DFT results

AgAu2SiTe4 [I-42m] | r2SCAN+rVV10 | average imaginary part of the interband relative permittivity (800–2500 nm): 8.3